{"formula": "RaFe2O3(OH)2·9H2O", "sg": "P-1, triclinic", "xc": "r²SCAN+U+rVV10", "largest local moment [μB]": 3.70, "μ0M [T]": 0.00, "magnetic energy difference ΔE = E_other − EFM (lowest-energy other order) [meV per magnetic atom]": -237}
{"formula": "ZrNb(PO4)3", "sg": "R3c, rhombohedral", "xc": "r²SCAN", "rms vibrational amplitude of zirconium along a single axis at T = 298 K [angstrom]": 0.070, "rms vibrational amplitude of niobium along a single axis at T = 298 K [angstrom]": 0.065, "rms vibrational amplitude of phosphorus along a single axis at T = 298 K [angstrom]": 0.076, "rms vibrational amplitude of oxygen along a single axis at T = 298 K [angstrom]": 0.122}
{"formula": "PtP2O6", "sg": "Pmna", "case": "C on O's site, site 4g at 0.25 0.35 0.25", "xc": "r²SCAN with HSE06 band edges", "remark": "further charges may be stable", "(0/−1) charge transition level above the VBM [eV]": 1.99, "(0/−1) charge transition level below the CBM [eV]": 2.40, "(−1/−2) charge transition level above the VBM [eV]": 3.59, "(−1/−2) charge transition level below the CBM [eV]": 0.80}
{"formula": "SrLaAuO3", "sg": "Cmcm", "xc": "r²SCAN", "pressure derivative of the band gap [meV/GPa]": 11.2, "calculated dE_g/d ln V [eV]": -0.61, "calculated aV (lowest direct gap) [eV]": -0.29, "inverse volume compressibility [GPa]": 54.3}